DFT results

At$_3$Ba$_4$H$_4$I [I4mm] by HSE06+BSE -> BSE refractive index at 589 nm 2.368
O$_4$SnZr [Cmmm], under 2 GPa by G0W0+BSE -> BSE refractive index at 589 nm 2.079
LuOH [R-3m] by HSE06+BSE -> BSE refractive index at 589 nm 2.306